DFT results

Crystal  Symmetry  System  Functional  γ$_{surf}$ [J m-2]
SrW$_{2}$O$_{6}$ (010)  No. 12  t$_{film}$ = 13.2 Å  PET-MAD-S 1.6 (machine-learned potential)  1.0